DFT results

Q: What does r²SCAN with HSE06 band edges give for Si on N's site in BaSiN2 (space group Cmce) (site 8f at 0 0.1 0.42) (remark: further charges may be stable)?
A: The unpaired electron count at charge +3 is 0.00, the unpaired electron count at charge +1 is 2, the unpaired electron count at charge 0 is 1 and the unpaired electron count at charge -1 is 0.00.

Task: estimate the r²SCAN with HSE06 band edges result for O vacancy in MgP2O6 (space group C2/c) (site 8f at 0.03 0.38 0.4) (remark: further charges may be stable).
Answer: unpaired electron count at charge +2 0.00, unpaired electron count at charge +1 1 and unpaired electron count at charge 0 0.00

Q: What does r²SCAN with HSE06 band edges give for a C-on-O substitution (C_{O}) in α-Ga2O3 (space group R-3c, rhombohedral)?
A: The unpaired electron count at charge +3 is 1, the unpaired electron count at charge +2 is 0.00, the unpaired electron count at charge 0 is 0.00, the unpaired electron count at charge -1 is 1 and the unpaired electron count at charge -2 is 0.00.

Task: estimate the r²SCAN+rVV10 with HSE06 band edges result for a Se-on-Te substitution (Se_{Te}) in ordered Ba0.5Ca0.5Te2 (space group P4/nbm, tetragonal).
Answer: unpaired electron count at charge 0 0.00 and unpaired electron count at charge -1 1

Q: What does r²SCAN+rVV10 with HSE06 band edges give for an O vacancy (V_{O}) in Rb5LiO2Te (space group P4/mmm, tetragonal) (remark: further charges may be stable)?
A: The unpaired electron count at charge +2 is 0.00, the unpaired electron count at charge +1 is 1 and the unpaired electron count at charge 0 is 0.00.

Q: What does r²SCAN with HSE06 band edges give for Nb on Ti's site in CaTiTeO6 (space group P312)?
A: The unpaired electron count at charge +1 is 0.00, the unpaired electron count at charge 0 is 1 and the unpaired electron count at charge -1 is 0.00.

Q: What does r²SCAN with HSE06 band edges give for H in an interstitial position (H_{i}) in HfV2O7 (space group Pa-3, cubic)?
A: The unpaired electron count at charge +1 is 0.00 and the unpaired electron count at charge 0 is 1.

Q: What does r²SCAN with HSE06 band edges give for W on Ta's site in ZnTa2O6 (space group P42/mnm)?
A: The unpaired electron count at charge +1 is 0.00, the unpaired electron count at charge 0 is 1, the unpaired electron count at charge -1 is 0.00 and the unpaired electron count at charge -2 is 1.

Q: What does r²SCAN with HSE06 band edges give for a Zn antisite on the Ti site (Zn_{Ti}) in ZnTiF6 (space group R-3, rhombohedral) (remark: further charges may be stable)?
A: The unpaired electron count at charge 0 is 2, the unpaired electron count at charge -1 is 1 and the unpaired electron count at charge -2 is 0.00.

Q: What does r²SCAN with HSE06 band edges give for a Sn vacancy (V_{Sn}) in Cu2HgSnSeS3 (space group Cm, monoclinic) (remark: further charges may be stable)?
A: The unpaired electron count at charge +1 is 1 and the unpaired electron count at charge -2 is 0.00.

Task: estimate the r²SCAN+rVV10 with HSE06 band edges result for a F-on-Se substitution (F_{Se}) in K2ThSeS2 (space group C2/m, monoclinic) (remark: further charges may be stable).
Answer: unpaired electron count at charge +1 0.00 and unpaired electron count at charge 0 1

Q: What does r²SCAN with HSE06 band edges give for S vacancy in Ag2CdSiSe2S2 (space group C2)?
A: The unpaired electron count at charge +2 is 0.00, the unpaired electron count at charge 0 is 0.00 and the unpaired electron count at charge -1 is 1.

Task: estimate the r²SCAN with HSE06 band edges result for a Zr-on-La substitution (Zr_{La}) in LaAgOTe (space group P4/nmm, tetragonal).
Answer: unpaired electron count at charge +1 0.00, unpaired electron count at charge 0 1 and unpaired electron count at charge -1 0.00

Task: estimate the r²SCAN+rVV10 with HSE06 band edges result for a Mn-on-Cd substitution (Mn_{Cd}) in HgCd2Te3 (space group Cmc21, orthorhombic).
Answer: unpaired electron count at charge 0 5

Q: What does r²SCAN with HSE06 band edges give for H in an interstitial position (H_{i}) in ordered Cu3Ta0.5Nb0.5Se4 (space group F-43m, cubic)?
A: The unpaired electron count at charge +1 is 0.00, the unpaired electron count at charge 0 is 1 and the unpaired electron count at charge -1 is 0.00.

Task: estimate the r²SCAN with HSE06 band edges result for O vacancy in Ba3W2O9 (space group R-3c) (site 18e at 0.85 0 0.25) (remark: further charges may be stable).
Answer: unpaired electron count at charge +2 0.00, unpaired electron count at charge +1 1 and unpaired electron count at charge 0 0.00

Q: What does r²SCAN with HSE06 band edges give for a Cr-on-In substitution (Cr_{In}) in In6WO12 (space group R-3, rhombohedral)?
A: The unpaired electron count at charge +3 is 0.00, the unpaired electron count at charge +2 is 1, the unpaired electron count at charge +1 is 2 and the unpaired electron count at charge 0 is 3.

Q: What does r²SCAN with HSE06 band edges give for a La antisite on the Y site (La_{Y}) in LaY3O6 (space group C2, monoclinic) (Wyckoff site 4c, atomic coordinates 0.24, 0.28, 0.74) (remark: further charges may be stable)?
A: The unpaired electron count at charge 0 is 0.00 and the unpaired electron count at charge -1 is 1.

Q: What does r²SCAN+rVV10 with HSE06 band edges give for a S-on-N substitution (S_{N}) in C6H5Cu2N5 (space group P21/c, monoclinic) (4e (0.29, 0.06, 0.78)) (remark: further charges may be stable)?
A: The unpaired electron count at charge +1 is 0.00 and the unpaired electron count at charge 0 is 1.

Task: estimate the r²SCAN+rVV10 with HSE06 band edges result for a Zn vacancy (V_{Zn}) in ordered Cd0.75Zn0.25Te (space group I-42m, tetragonal).
Answer: unpaired electron count at charge 0 0.00, unpaired electron count at charge -1 1 and unpaired electron count at charge -2 0.00

Task: estimate the r²SCAN with HSE06 band edges result for a Cd vacancy (V_{Cd}) in Ag4CdSi2S7 (space group Cc, monoclinic) (remark: further charges may be stable).
Answer: unpaired electron count at charge -1 1 and unpaired electron count at charge -2 0.00

Task: estimate the r²SCAN with HSE06 band edges result for H in an interstitial position (H_{i}) in Cs3LiTi7O16 (space group P1, triclinic).
Answer: unpaired electron count at charge +1 0.00, unpaired electron count at charge 0 1 and unpaired electron count at charge -1 0.00

Task: estimate the r²SCAN with HSE06 band edges result for an O vacancy (V_{O}) in PdB2O4 (space group I-42d, tetragonal) (crystallographic site 8d, x/a = 0.25, y/b = 0.25, z/c = 0.12) (remark: further charges may be stable).
Answer: unpaired electron count at charge +2 0.00, unpaired electron count at charge +1 1 and unpaired electron count at charge 0 0.00

Q: What does r²SCAN+rVV10 with HSE06 band edges give for Cr vacancy in CrO3 (space group Ama2)?
A: The unpaired electron count at charge +1 is 1, the unpaired electron count at charge 0 is 0.00, the unpaired electron count at charge -1 is 1 and the unpaired electron count at charge -2 is 2.